{"formula": "MgNiB", "sg": "P6222", "xc": "r²SCAN", "net magnetic moment [μB per atom]": 0.0}
{"formula": "Hf2PON", "sg": "P3m1", "xc": "r²SCAN", "net magnetic moment [μB per atom]": 0.0}
{"formula": "TbAuSi", "sg": "P63/mmc", "xc": "GGA-PBE", "remark": "4f moments left out", "net magnetic moment [μB per atom]": 0.0}
{"formula": "Co2Sr2O5", "sg": "Cc, monoclinic", "xc": "r²SCAN", "net magnetic moment [μB per atom]": 0.0}